Simulation summary

r2SCAN+rVV10 shifted to the HSE06 gap gives PaI3Br in C2/m a photon energy at which the direct absorption coefficient reaches 1 μm⁻¹ of 3.18 eV, a computed E_onset − Eg of 0.42 eV, a photon energy at which the direct absorption coefficient reaches 10 μm⁻¹ of 4.47 eV, an optical absorption coefficient for vertical transitions at a wavelength of 589 nm of 0.00 per μm and a photovoltaic efficiency limit of a 0.5 μm film from direct optical transitions of 1.4 %. r2SCAN+U gives Tl2FeF5 in P4/mmm an average volume per atom of 19.0 Å^3/atom. RPA@r2SCAN gives trigonal RbNaZn2P2 in P-3m1 a formation enthalpy of -0.55 eV per atom. r2SCAN+U predicts that rutile-type nickelous fluoride (T/K = 300) has a percentage ratio of third-order to harmonic forces under classical thermal sampling of 19, a Γ_4ph as a percentage of Γ_total for heat-carrying phonons of 9 and a percentage of κ_lat carried by phonon coherences of 1. r2SCAN+rVV10 predicts that the FeSi (110) (P2_13)/Bi2S3 (100) (Pnma) interface has a work of separation (WoS) of 1.52 J m⁻², a shortest interatomic distance across the interface of 2.08 angstrom and an interface dipole (ID) of 0.534 eV. HSE06 predicts that trigonal Ti2W7 in P-3m1 has an average DOS within approximately ±0.2 eV of the Fermi level of 0.578 states/eV per atom. r2SCAN gives monoclinic Mg2Cd2Hg2TeS5 in C2 (uniaxially strained by -3% along [010]) (remark: without LO-TO splitting) an ω_max(Γ) of 338 1/cm. PBEsol predicts that cubic Nb15Ga in Pm-3m has an average DOS within approximately ±0.4 eV of the Fermi level of 1.119 states/eV per atom. r2SCAN+rVV10 gives monoclinic KTi8Nb4TlPb2Sn3 in C2/m a K0 of 59 GPa. r2SCAN+rVV10 predicts that amorphous 66.7HfO2·11.1Al2O3·22.2ZrO2 (remark: a learned potential made the glass) has a mass density of 7.82 g/cm3. HSE06 gives a vacancy on the B sublattice (V(B)) in orthorhombic CaMgB14 in Imma (8h position, fractional coordinates 0, 0.14, 0.38) an acceptor ionization energy (0/-) of 1.38 eV, a (0/-) charge transition level below the CBM of 0.40 eV and a (-/2-) charge transition level above the VBM of 1.60 eV. r2SCAN gives rhombohedral Ta2V3Mo in R-3m an average volume per atom of 15.4 Å^3/atom. r2SCAN+rVV10 predicts that monoclinic C4H14Cl4N2Sn in P2_1/c has an electron effective mass along [010] of 1.6 mₑ, a me* (3° from [10−1]) of 11 mₑ and an electron effective mass at 26° from the normal to the bc plane of 41 mₑ. MN15 gives LuZnSbO in P4/nmm a computed Eg (direct) of 2.388 eV. r2SCAN gives GeSi3 in P-4m2 an ω_max of 494 1/cm, an average phonon frequency ⟨ω⟩ of 300 1/cm, a θD (from mean phonon frequency) of 576 K, a largest phonon band gap of 23 1/cm, a zero-point energy of 55.9 meV atom⁻¹ and a specific heat cv at 298 K of 0.523 J g⁻¹ K⁻¹. r2SCAN+rVV10 gives triclinic C2H4N2O4 in P-1 a per-atom electron population of the occupied C(2p) states of 2.3, a band center ε_2p − E_VBM of occupied C states of -4.48 eV, a per-atom electron population of the occupied H(1s) states of 0.7, a band center ε_1s − E_VBM of occupied H states of -5.19 eV, a per-atom electron population of the occupied O(2p) states of 4.4 and a band center ε_2p − E_VBM of occupied O states of -2.71 eV.